CuGaTeS (Cc); r2SCAN meta-GGA (remark: signs depend on the cell's orientation); Pockels coefficient (r23) -4.01 pm/V; Pockels coefficient (r42) -3.97 pm/V; Pockels coefficient (r51) 3.79 pm/V; Pockels coefficient (r13) 3.72 pm/V; Pockels coefficient (r53) 2.34 pm/V; Pockels coefficient (r31) 1.34 pm/V
sodium hexafluorotitanate (P321); r2SCAN meta-GGA (remark: signs depend on the cell's orientation); Pockels coefficient (r41) 0.23 pm/V; Pockels coefficient (r11) 0.07 pm/V
CaLa2HfO6 (R3); r2SCAN meta-GGA (remark: signs depend on the cell's orientation); Pockels coefficient (r13) -3.95 pm/V; Pockels coefficient (r11) -1.37 pm/V; Pockels coefficient (r22) -1.21 pm/V; Pockels coefficient (r33) 0.52 pm/V; Pockels coefficient (r51) -0.43 pm/V; Pockels coefficient (r41) 0.10 pm/V
Ag3NbS4 (P-43m); r²SCAN and r²SCAN+rVV10 (remark: signs depend on the cell's orientation); Pockels coefficient (r41) 0.40 pm/V
pirquitasite (silver zinc tin sulfide) (I-4); r2SCAN meta-GGA (remark: signs depend on the cell's orientation); Pockels coefficient (r41) -4.08 pm/V; Pockels coefficient (r63) -4.01 pm/V; Pockels coefficient (r13) -1.00 pm/V; Pockels coefficient (r51) -0.75 pm/V
HgAl2Te4 (I-4); r²SCAN and r²SCAN+rVV10 (remark: signs depend on the cell's orientation); Pockels coefficient (r41) -6.42 pm/V; Pockels coefficient (r63) -5.43 pm/V; Pockels coefficient (r51) 0.92 pm/V; Pockels coefficient (r13) 0.68 pm/V
gallium telluride (R3m); r²SCAN and r²SCAN+rVV10 (remark: signs depend on the cell's orientation); Pockels coefficient (r22) -2.37 pm/V; Pockels coefficient (r33) 1.38 pm/V; Pockels coefficient (r51) 0.37 pm/V; Pockels coefficient (r13) 0.30 pm/V
CaY4S7 (Cm); r2SCAN meta-GGA (remark: signs depend on the cell's orientation); Pockels coefficient (r21) 0.93 pm/V; Pockels coefficient (r31) 0.55 pm/V; Pockels coefficient (r62) 0.34 pm/V; Pockels coefficient (r42) 0.15 pm/V